{"formula": "LaCu6Si2", "sg": "P4/mmm", "xc": "r2SCAN", "elastic constant C11 [GPa]": 221, "elastic constant C12 [GPa]": 48.9, "elastic constant C13 [GPa]": 98.1, "elastic constant C33 [GPa]": 189, "elastic constant C44 [GPa]": 78.2, "elastic constant C66 [GPa]": 35.6}
{"formula": "La3Mo4O16F", "sg": "P-1", "xc": "r2SCAN", "elastic constant C45 [GPa]": 0.3, "elastic constant C46 [GPa]": 1.8, "elastic constant C56 [GPa]": -3.5}
{"formula": "MnIn2Cr2S6", "sg": "C2/m", "xc": "r2SCAN", "elastic constant C44 [GPa]": 42.3, "elastic constant C55 [GPa]": 48.0, "elastic constant C66 [GPa]": 40.7, "elastic constant C15 [GPa]": -11.5, "elastic constant C25 [GPa]": 11.6, "elastic constant C35 [GPa]": 3.7}
{"formula": "V3WAl2C2", "sg": "P3m1", "xc": "r2SCAN", "elastic constant C11 [GPa]": 365, "elastic constant C12 [GPa]": 82.5, "elastic constant C13 [GPa]": 132, "elastic constant C33 [GPa]": 344, "elastic constant C44 [GPa]": 159, "elastic constant C14 [GPa]": 0.7}
{"formula": "selenious anhydride", "sg": "P2_12_12_1", "xc": "r2SCAN+rVV10 and r2SCAN", "elastic constant C44 [GPa]": 31.8, "elastic constant C55 [GPa]": 15.9, "elastic constant C66 [GPa]": 11.9}
{"formula": "Sc6P2S3", "sg": "C2/m", "xc": "r2SCAN", "elastic constant C44 [GPa]": 71.8, "elastic constant C55 [GPa]": 73.4, "elastic constant C66 [GPa]": 57.3, "elastic constant C15 [GPa]": -18.7, "elastic constant C25 [GPa]": 18.1, "elastic constant C35 [GPa]": 0.1}
{"formula": "Sr2Pd4ZnGe3", "sg": "P-4m2", "xc": "r2SCAN", "elastic constant C11 [GPa]": 137, "elastic constant C12 [GPa]": 52.6, "elastic constant C13 [GPa]": 85.3, "elastic constant C33 [GPa]": 115, "elastic constant C44 [GPa]": 36.8, "elastic constant C66 [GPa]": 14.5}
{"formula": "CsSnPS4", "sg": "Pnma", "xc": "r2SCAN+rVV10", "elastic constant C44 [GPa]": 1.0, "elastic constant C55 [GPa]": 0.9, "elastic constant C66 [GPa]": 7.2}
{"formula": "Ti3Co2Si3", "sg": "Cmcm", "xc": "r2SCAN", "elastic constant C11 [GPa]": 266, "elastic constant C12 [GPa]": 148, "elastic constant C13 [GPa]": 86.1, "elastic constant C22 [GPa]": 286, "elastic constant C23 [GPa]": 98.7, "elastic constant C33 [GPa]": 333}
{"formula": "HfFeGa", "sg": "Amm2", "xc": "r2SCAN", "elastic constant C44 [GPa]": 98.4, "elastic constant C55 [GPa]": 71.0, "elastic constant C66 [GPa]": 68.8}
{"formula": "CaTiVO5", "sg": "C2/c", "xc": "r2SCAN+U", "remark": "elastically unstable", "elastic constant C44 [GPa]": -7.9, "elastic constant C55 [GPa]": 75.8, "elastic constant C66 [GPa]": 4.1, "elastic constant C15 [GPa]": 36.9, "elastic constant C25 [GPa]": 0.1, "elastic constant C35 [GPa]": -11.2}
{"formula": "LaY3Mg2", "sg": "P4/mmm", "xc": "r2SCAN", "elastic constant C11 [GPa]": 58.9, "elastic constant C12 [GPa]": 21.9, "elastic constant C13 [GPa]": 32.0, "elastic constant C33 [GPa]": 43.5, "elastic constant C44 [GPa]": 36.3, "elastic constant C66 [GPa]": 34.1}